With r2SCAN meta-GGA, we obtain for MgCa2O3 (space group P-3m1) a vibrational entropy (50 K) of 2.4 J/(mol K), a vibrational entropy (100 K) of 17.4 J/(mol K), a vibrational entropy (200 K) of 66.0 J/(mol K), a vibrational entropy (298 K) of 110.4 J/(mol K), a vibrational entropy (600 K) of 204.0 J/(mol K) and a vibrational entropy (1000 K) of 277.8 J/(mol K).

Calculations on Al2Ti6O (space group P-3m1) with PBEsol+DMFT yield an electronic heat capacity coefficient γ of 24.849 mJ/(mol K²).

Calculations on InRb2Sb2 (space group C2/m) with r2SCAN+rVV10 yield an energy above hull of 45 meV/atom, a cohesive energy of 2.47 eV/atom, a states at Fermi level of 0.28 per eV per atom, an unenhanced Sommerfeld coefficient of 3.35 mJ/(mol K²), a density of 4.71 g/cm³ and a formation energy with spin-orbit coupling of -0.492 eV/atom.

With r2SCAN meta-GGA, we obtain for Cu2YSr (space group Amm2) an energy above hull of 131 meV/atom, a cohesive energy of 3.48 eV/atom, a states at Fermi level of 0.73 per eV per atom, an unenhanced Sommerfeld coefficient of 6.88 mJ/(mol K²) and a density of 5.00 g/cm³.

With r2SCAN meta-GGA, we obtain for Ga2Cu7Ca3 (space group R-3m) an energy above hull of 65 meV/atom, a cohesive energy of 3.45 eV/atom, a states at Fermi level of 0.42 per eV per atom, an unenhanced Sommerfeld coefficient of 11.8 mJ/(mol K²) and a density of 5.92 g/cm³.

With r2SCAN+U, we obtain for FeCu2F6 (space group P21/c) a vibrational entropy (50 K) of 18.0 J/(mol K), a vibrational entropy (100 K) of 63.0 J/(mol K), a vibrational entropy (200 K) of 155.7 J/(mol K), a vibrational entropy (298 K) of 228.6 J/(mol K), a vibrational entropy (600 K) of 373.5 J/(mol K) and a vibrational entropy (1000 K) of 485.1 J/(mol K).

With r2SCAN+rVV10, we obtain for PtSrSb (space group P-6m2) an isochoric heat capacity (50 K) of 39.3 J/(mol K), an isochoric heat capacity (100 K) of 60.6 J/(mol K), an isochoric heat capacity (200 K) of 70.5 J/(mol K), an isochoric heat capacity (298 K) of 72.9 J/(mol K), an isochoric heat capacity (600 K) of 74.4 J/(mol K) and an isochoric heat capacity (1000 K) of 74.7 J/(mol K).

Calculations on HgCs2Se2 (space group Pbam) with r2SCAN+rVV10 yield an isochoric heat capacity (50 K) of 85.5 J/(mol K), an isochoric heat capacity (100 K) of 108.0 J/(mol K), an isochoric heat capacity (200 K) of 119.5 J/(mol K), an isochoric heat capacity (298 K) of 122.0 J/(mol K), an isochoric heat capacity (600 K) of 124.0 J/(mol K) and an isochoric heat capacity (1000 K) of 124.5 J/(mol K).